DFT results

WC-type vanadium(III) nitride by isotropic Eliashberg theory in r2SCAN -> superconducting Tc within the isotropic approximation to Eliashberg theory 0.0 K; vs measured: VN (Fm-3m): superconducting temperature 8.2 K